Calculated properties

| Crystal | Symmetry | Case | Functional | Energy of defect formation with the Fermi level at the gap centre [eV] |
|---|---|---|---|---|
| ordered Cd₀.₂₅Zn₀.₇₅S | P4̄3m | S on the Zn site (S_Zn), in the growth environment that most promotes this defect | r2SCAN with HSE06 band edges | 2.02 |
| Al2BiSb | I-42d | C on Bi's site, in the growth that favours it most | r2SCAN+rVV10 with HSE06 band edges | 1.65 |